Calculated properties

| Formula | Symmetry | Functional | Remark | Top optical phonon [cm-1] |
|---|---|---|---|---|
| PdSe$_{6}$Br$_{2}$ | P-1 | r²SCAN+rVV10 | without LO-TO splitting | 275 |